At the DFT-r2SCAN level, TiC$_2$O$_6$ (space group P2$_1$/c, monoclinic) shows a volumetric mass density of 2.74 g/cm^3, an E$_{compound}$ − E$_{competing}$ phases of 48 meV per atom and a cohesive energy per atom of 6.08 eV atom⁻¹.

According to r2SCAN+rVV10, a-HfWO$_x$ (Hf:W = 83:17) (remark: a learned potential made the glass) has a specific mass of 8.39 g/cm^3.

At the r2SCAN+rVV10 level, ε1-Cu3Ge (space group Pmmn) shows a volumetric mass density of 8.95 g/cm^3, a cohesive energy per atom of 4.11 eV atom⁻¹ and an electronic DOS g(E$_F$) of 0.259 per eV per atom.

At the DFT-r2SCAN level, α-AlNaO$_2$ shows a volumetric mass density of 3.64 g/cm^3, an E$_{compound}$ − E$_{competing}$ phases of 25 meV per atom and a cohesive energy per atom of 5.38 eV atom⁻¹. In experiments on it, the density is 3.61 g/cm³ (α-NaFeO2 type, high-pressure form, synthesised at 110 kbar and 900 C).

According to DFT-r2SCAN, YV5Co3 (space group P3m1) has a volumetric mass density of 6.48 g/cm^3, an E$_{compound}$ − E$_{competing}$ phases of 196 meV per atom, a cohesive energy per atom of 4.58 eV atom⁻¹ and an electronic DOS g(E$_F$) of 0.71 per eV per atom.

At the DFT-r2SCAN level, RhMg$_2$ (space group I4/mmm, tetragonal) shows a volumetric mass density of 4.97 g/cm^3, an E$_{compound}$ − E$_{competing}$ phases of -28 meV per atom, a cohesive energy per atom of 3.38 eV atom⁻¹ and an electronic DOS g(E$_F$) of 0.30 per eV per atom.

At the DFT-r2SCAN level, GaMg$_6$Si$_2$ (space group P-3m1, trigonal) shows a volumetric mass density of 2.33 g/cm^3, an E$_{compound}$ − E$_{competing}$ phases of 25 meV per atom, a cohesive energy per atom of 2.66 eV atom⁻¹ and an electronic DOS g(E$_F$) of 0.22 per eV per atom.

According to DFT-HSE06, HfSrS$_3$ (space group I4/mcm, tetragonal) has a volumetric mass density of 5.169 g/cm^3, an average nearest-neighbor distance of 2.613 angstrom, a unit-cell edge length a of 6.801 angstrom, a c-axis length of 10.07 angstrom and a mean bond length between the S site and its 2 nearest neighbours of 2.506 angstrom.